Calculated properties

rev-vdW-DF2 predicts that TiNbS (P4/nmm) has a density of states N(E) averaged over approximately EF ± 0.4 eV of 0.661 states/eV per atom.